DFT results

According to r²SCAN+rVV10, Ba6Te3SeBr2 in C2/m, monoclinic has an occupation n_5p per Ba atom of 6.0, a band center ε_5p − EF of occupied Ba states of -14.99 eV, an occupation n_5s per Te atom of 1.8, a band center ε_5s − EF of occupied Te states of -11.76 eV, an occupation n_5p per Te atom of 5.4 and a band center ε_5p − EF of occupied Te states of -3.51 eV.
According to HSE06+SOC, Sb4Se3 in R-3m, rhombohedral has a ratio of electrical conductivity to relaxation time at 300 K without doping of 24 ×10¹⁸ per Ω m s, a ratio of electrical conductivity to relaxation time at 600 K without doping of 22 ×10¹⁸ per Ω m s and a ratio of electrical conductivity to relaxation time at 900 K without doping of 22 ×10¹⁸ per Ω m s.
At the r²SCAN+rVV10 level, CaCeAg2Cl8 in P2/m shows a calculated band-gap energy of 0.36 eV.
At the HSE06 level, Cs2Bi3 in Fmmm, orthorhombic shows a calculated band-gap energy of 0.00 eV.
At the r2SCAN level, a Hf2ReB2(2 1 1) slab in P4/mbm, tetragonal shows a WF of 4.06 eV.
At the r²SCAN+U level, K3CeU2O9 in P3m1 shows an average volume per atom of 16.1 Å3/atom.
At the r2SCAN level, MoCo3Al2 in P4/mmm, tetragonal shows an electric field gradient Vzz at Mo of 2.97 ×10²¹ V/m², an asymmetry parameter of the electric field gradient at Mo of 0.00, a magnitude of the Mo quadrupole coupling constant of 1.58 MHz, a highest zero-field quadrupole resonance frequency of the Mo nuclei of 0.474 MHz, an electric field gradient Vzz at Al of -0.11 ×10²¹ V/m² and an asymmetry parameter of the electric field gradient at Al of 0.00.
At the r2SCAN level, Tl2ReF7 in C2/c, monoclinic shows an effective density of states in the valence band at 300 K of 1e+21 per cm³, an energy separation to the next valence band of the same spin of 0.00 eV and an absolute energy difference between the majority- and minority-spin VBMs of 1.98 eV.
At the r2SCAN level, Rh2PtZn3 in P-3m1, trigonal shows an imaginary part of the interband dielectric function at 0.5 eV of 27, an imaginary part of the interband dielectric function at 0.75 eV of 17, an imaginary part of the interband dielectric function at 1 eV of 17, an imaginary part of the interband dielectric function at 1.25 eV of 15, an imaginary part of the interband dielectric function at 1.5 eV of 16 and an imaginary part of the interband dielectric function at 2 eV of 18.
According to HSE06, a CuC2N3(1 1 0) slab in Cmcm, orthorhombic (terminated by N over 2 C, from the bulk band edges) has a surface ionization energy of 6.56 eV.
According to r²SCAN with HSE06 band edges, Ta vacancy in B-Ta2O5 in C2/c has a zero-phonon transition energy for electron capture by the q = -1 defect of 2.49 eV and a lattice relaxation energy for electron capture by the -1 charge state of 2.25 eV.
At the r²SCAN+rVV10 level, Ba2Pd5Bi3 in Ibam shows an occupation n_6p per Bi atom of 3.6 and a band center ε_6p − EF of occupied Bi states of -3.06 eV.
According to r²SCAN+rVV10, Tl2PdBr4 in P4/mmm, tetragonal has a modulus of elasticity in shear of 9 GPa and a Young's modulus of 23 GPa.
According to r²SCAN+rVV10, PuBr2 in P-3m1 has an imaginary part of the interband dielectric function at 3 eV of 0.77 and an imaginary part of the interband dielectric function at 5 eV of 2.8.
According to r²SCAN+SOC, p-type carriers in AgPSe3F6 in C2/m, monoclinic has a thermopower at 300 K for a doping level of 1e+18 cm⁻³ of 655 μV/K, a thermopower at 300 K for a doping level of 1e+19 cm⁻³ of 457 μV/K, a thermopower at 300 K for a doping level of 1e+20 cm⁻³ of 266 μV/K and a thermopower at 300 K for a doping level of 1e+21 cm⁻³ of 106 μV/K.
According to r2SCAN, AgCu2VSe4 in P-42m, tetragonal has a frequency of the lowest Γ-point optical mode (negative values denote imaginary frequencies) of 53.47 1/cm.
At the r²SCAN+rVV10 level, CaIn3Bi2 in C2/c, monoclinic shows an electric field gradient Vzz at Ca of 1.43 ×10²¹ V/m², an asymmetry parameter of the electric field gradient at Ca of 0.11, a magnitude of the Ca quadrupole coupling constant of 1.41 MHz, a highest zero-field quadrupole resonance frequency of the Ca nuclei of 0.302 MHz, an electric field gradient Vzz at Bi of -32.7 ×10²¹ V/m² and an asymmetry parameter of the electric field gradient at Bi of 0.24.
At the vdW-DF-cx level, Zr2Pt2Te2SSe5 in Pm, monoclinic (remark: doubtful: it includes the strain energy of another functional's geometry) shows a ΔH_mix relative to Zr2Pt2S3Se5 (Pm) and Zr2Pt2Te3Se5 (Pm) of 19.53 meV/atom.
According to B3LYP, La7Ag8RhO16 in R-3m has an enthalpy of formation of -2.21 eV per atom.
At the r2SCAN level, a GaMo4Se4S4(3 1 1) slab in F-43m, cubic shows a surface formation energy of 0.64 J/m2.
At the PBEsol level, monoclinic AlNbO4 (+2% isotropic strain within the (001) plane) shows a calculated min. direct gap of 3.756 eV.
At the r2SCAN level, mullite-type PbAlO(BO3) shows an rms vibrational amplitude of lead along a single axis at T = 298 K of 0.081 Å, an rms vibrational amplitude of aluminum along a single axis at T = 298 K of 0.070 Å, an rms vibrational amplitude of boron along a single axis at T = 298 K of 0.072 Å and an rms vibrational amplitude of oxygen along a single axis at T = 298 K of 0.080 Å.
According to r²SCAN+rVV10, CsRbInBr3 in Cmmm, orthorhombic has a hole effective mass along a of 0.18 m₀ and a mh* along c of 4.8 m₀.
According to r²SCAN+rVV10, Sc5Ge3 (0001) [P63/mcm]/Ta2GaC (0001) [P63/mmc] has an interfacial work of separation of 3.72 J/m2, a d_min (film–substrate) of 2.68 Å and a work function of Sc5Ge3 minus that of Ta2GaC of -0.819 eV.